Compound & Space group & Functional & Shear modulus [GPa] & Young's modulus [GPa] \\
\hline
titanium lead carbide Ti$_2$Pb$_2$C & No. 194 & DFT-r2SCAN & 40.2 & 101 \\